Calculated properties

LiPaSe₃ (space group C2/c, #15) by r²SCAN+rVV10 → cell volume V (40 atoms) 1089 Å³, volume per atom 27.22 Å³
SrTaN₂ (space group R3̄m, #166) by DFT (r2SCAN) → conventional cell volume (hexagonal axes, Z = 3) 158.3 Å³, volume per atom 13.19 Å³
Ba₂CuAuO₄ (space group C2/m, #12) by CAM-B3LYP → cell volume V (Z = 2) 280.8 Å³
Mg₄Dy₆PdNi₁₂ (space group Im3̄m, #229) by DFT (PBE) → unit-cell volume (46 atoms) 765.0 Å³
Zr₅Nb₃ (space group P4/mmm, #123) by PET-OMAD-S (machine-learned potential) → unit-cell volume (Z = 1) 161.2 Å³, volume per atom 20.15 Å³
MgHgZn₂Se₄ (space group I4̄2m, #121) by r²SCAN+rVV10 → cell volume V 397.0 Å³, number of formula units Z 2
AgAlS2 (space group P3m1) by DFT (PBE) → unit cell volume 74.61 Å³, number of atoms in the cell 4, volume per atom 18.65 Å³
Ba₄Al₃Sn (space group Pmm2, #25) by DFT (r2SCAN) → unit cell volume (8 atoms) 310.8 Å³
Pt3Ge (space group Imma) by hybrid DFT (HSE06) → unit-cell volume 242.9 Å³, number of formula units Z 4, volume per atom 15.18 Å³
C6H4Cl2CuN2S (space group P21/m) by r²SCAN+rVV10 → cell volume (Z = 2) 391.7 Å³
BaAlGeH (space group P3m1) by PBE+D3(BJ) → unit cell volume (Z = 1) 83.51 Å³
SrY₂Ga₂O₅S₂ (space group I4/mmm, #139) by r²SCAN+rVV10 → cell volume 328.6 Å³, number of atoms in the cell 24, volume per atom 13.69 Å³
Ti₃Se₂ (space group I4/mmm, #139) by DFT (LDA) → unit cell volume 177.3 Å³, number of formula units Z 2
wurtzite GaAs by PET-OMat-S (machine-learned potential) → cell volume (Z = 2) 95.25 Å³
Mg₂Zn₃O₅ (space group R3m, #160) by DFT (PBEsol) → unit cell volume (hexagonal axes) 356.1 Å³, number of formula units Z 3
SrPbV₂O₈ (space group C2/c, #15) by r²SCAN+U → conventional cell volume (Z = 4) 771.8 Å³